{"formula": "Ag2InBS4", "sg": "I-4", "case": "+1% biaxial strain in the (001) plane", "xc": "r2SCAN meta-GGA", "lowest optical phonon at the zone centre (negative if imaginary) [cm⁻¹]": 27.31, "mean electronic relative permittivity": 6.802, "long-wavelength refractive index (mean over directions)": 2.608}
{"formula": "ScPt2Zn3", "sg": "P6/mmm", "xc": "r2SCAN meta-GGA", "interband ε2 (0.5 eV)": 41, "interband ε2 (0.75 eV)": 19, "interband ε2 (1 eV)": 18, "interband ε2 (1.25 eV)": 20, "interband ε2 (1.5 eV)": 13, "interband ε2 (2 eV)": 6.9}
{"formula": "Pb2CdO2Br2", "sg": "C2/m", "xc": "r²SCAN+rVV10", "energy above hull [meV/atom]": 0.0, "cohesive energy [eV/atom]": 3.58, "density [g/cm³]": 7.46, "formation energy with spin-orbit coupling [eV/atom]": -1.192}
{"formula": "Te-As-Si glass (14 at.% As and 14 at.% Si, balance Te)", "xc": "HSE06 hybrid DFT", "remark": "a learned potential made the glass", "calculated gap without tail states [eV]": 1.447}
{"formula": "Ba3SrCl8", "sg": "Pm-3m", "xc": "PET-MAD-S 1.6 (machine-learned potential)", "mean lattice thermal conductivity at 300 K [W/(m K)]": 1.912, "mean lattice thermal conductivity at 300 K with a single isotope of each element [W/(m K)]": 1.924}
{"formula": "La2SeCl2", "sg": "R-3m", "xc": "r²SCAN+rVV10", "reflectance (450 nm) [%]": 26, "reflectance (550 nm) [%]": 31, "reflectance (633 nm) [%]": 31, "reflectance (650 nm) [%]": 29}
{"formula": "TlUBr5", "sg": "C2/c", "xc": "r²SCAN+U", "electron density of states mass [m_e]": 18, "effective density of conduction states at 300 K [per cm³]": 1.9e+21, "distance to the next conduction band of its spin [eV]": 0.22, "hole mass [m_e]": 15, "hole density of states mass [m_e]": 13, "effective density of valence states at 300 K [per cm³]": 1.1e+21}
{"formula": "V3Co2Rh3", "sg": "Pmmm", "xc": "r2SCAN meta-GGA", "calculated band gap [eV]": 0.00}
{"formula": "YWN3", "sg": "Ama2", "case": "at 600 K", "xc": "r2SCAN meta-GGA", "cubic forces at classical thermal displacements percent of harmonic": 18, "four phonon percent of heat carrying phonons scattering": 10, "tunnelling percent of conductivity": 13}
{"formula": "Ca2MgN", "sg": "R-3m", "xc": "r2SCAN meta-GGA", "energy of formation [eV per atom]": -0.64}
{"formula": "Sc2HfN3", "sg": "P-3m1", "case": "(10-12) surface", "xc": "the study of adsorption in HSE06 (starting from r²SCAN's structures)", "adsorption energy of H by HSE06 [eV]": -0.33, "adsorption energy of S by HSE06 [eV]": -1.24, "adsorption energy of H less that of S by HSE06 [eV]": 0.91}
{"formula": "MgCdTe2", "sg": "P3m1", "case": "hole self-trapping", "xc": "r²SCAN+rVV10", "remark": "no self-trapped carrier was found", "trapping energy [eV]": 0.00}
{"formula": "SnF4(001) deposited on PtF4(100)", "xc": "r²SCAN+rVV10", "work of separation [J/m²]": 0.44, "shortest distance across [Å]": 1.98, "interface dipole [eV]": -0.69}
{"formula": "Sm3AlS6", "sg": "Cmc2_1", "xc": "HSE06 hybrid DFT", "remark": "4f levels left out", "calculated least direct gap [eV]": 3.04}
{"formula": "Ba2GaGe2", "sg": "Cmcm", "xc": "r2SCAN meta-GGA", "calculated band gap [eV]": 0.00}
{"formula": "alpha-quartz SiO2", "sg": "P3221", "case": "F on O's site next to Zr on Si's site", "xc": "HSE06 hybrid DFT", "binding energy (positive if they attract) (Fermi level at the valence band's top) [eV]": 1.06, "binding energy (positive if they attract) (Fermi level at mid-gap) [eV]": 1.06, "binding energy (positive if they attract) (Fermi level at the conduction band's bottom) [eV]": 0.64}
{"formula": "K2SCl4Br2", "sg": "I4/m", "xc": "r2SCAN meta-GGA", "hole mass (harmonic mean over directions) [m_e]": 1.505}
{"formula": "CdHgS2", "sg": "R3m", "case": "at 4.5 GPa", "xc": "HISS", "remark": "without LO-TO splitting", "top optical phonon [cm⁻¹]": 333}
{"formula": "Mg2Au5Al", "sg": "Pbam", "xc": "r2SCAN meta-GGA", "permittivity at 633 nm (ε1)": -23, "permittivity at 633 nm (ε2)": 17}
{"formula": "CsK4ReO6", "sg": "C2/m", "xc": "r2SCAN meta-GGA", "calculated least direct gap [eV]": 2.81, "calculated band gap with spin-orbit coupling [eV]": 2.65}
{"formula": "bismuth tantalum tungsten oxide glass (Ta/(Bi+Ta+W) = 0.22, W/(Bi+Ta+W) = 0.13)", "xc": "r²SCAN+rVV10", "remark": "a learned potential made the glass; this method failed its lab check; its conductivities tend to be low", "Allen-Feldman thermal conductivity (100 K) [W/(m K)]": 0.282, "Allen-Feldman thermal conductivity (150 K) [W/(m K)]": 0.370, "Allen-Feldman thermal conductivity (200 K) [W/(m K)]": 0.434, "Allen-Feldman thermal conductivity (250 K) [W/(m K)]": 0.479, "Allen-Feldman thermal conductivity (400 K) [W/(m K)]": 0.552, "Allen-Feldman thermal conductivity (500 K) [W/(m K)]": 0.575}
{"formula": "RaGdB12", "sg": "P4/mmm", "xc": "r2SCAN meta-GGA", "states at Fermi level with spin-orbit coupling [per eV per atom]": 0.09}
{"formula": "BaLa2Ti3O10", "sg": "Cmcm", "xc": "r²SCAN shifted to the HSE06 gap", "refractive index at 589 nm (along a)": 2.21, "refractive index at 589 nm (along b)": 2.23, "refractive index at 589 nm (along c)": 2.22}
{"formula": "BaSr2CaO4", "sg": "Cmmm", "case": "-0.8% biaxial strain in the (001) plane", "xc": "DFT-LDA", "volume [Å³ per atom]": 16.3}